First-principles data

According to r2SCAN+rVV10, Li2VF6 in R-3 has a unit-cell volume (hexagonal axes) of 830.2 Å³, a number of atoms in the cell of 81 and a volume per atom of 10.25 Å³. At the r2SCAN+rVV10 level, rock-salt ScN in Fm3̄m shows a cell volume (Z = 4) of 91.10 Å³. At the DFT (r2SCAN) level, Ni₅Lu in P6/mmm shows a volume of the conventional unit cell (6 atoms) of 77.46 Å³. At the SevenNet-0 (machine-learned potential) level, wurtzite SiGe in P6₃mc shows a cell volume of 88.27 Å³, a number of formula units Z of 2 and a volume per atom of 22.07 Å³. At the PET-OMat-S (machine-learned potential) level, double perovskite RhLa₂MgO₆ shows a unit cell volume of 251.7 Å³, a number of formula units Z of 2 and a volume per atom of 12.58 Å³. According to hybrid DFT (HSE06), Y2O2Te in I4/mmm has a volume of the conventional unit cell (10 atoms) of 190.7 Å³. According to DFT (r2SCAN), SiC in R-3m has a volume of the unit cell (hexagonal axes, 36 atoms) of 379.4 Å³ and a volume per atom of 10.54 Å³. At the DFT-PBE level, MoSiC₂ in R3m shows a unit cell volume (hexagonal axes, 12 atoms) of 140.8 Å³. At the DFT (r2SCAN) level, ScBiO₄ in P4̄2₁m shows a unit-cell volume of 155.4 Å³ and a number of atoms in the cell of 12. At the DFT (r2SCAN) level, MgBr2 in P42/mnm shows a unit cell volume (6 atoms) of 160.8 Å³ and a volume per atom of 26.80 Å³. At the r2SCAN+rVV10 level, TiOF in P2₁/c shows a conventional cell volume (Z = 4) of 136.4 Å³. At the SevenNet-0 (machine-learned potential) level, Al₂RhTi in I4/mmm (remark: doubtful) shows a unit-cell volume of 119.1 Å³ and a number of atoms in the cell of 8.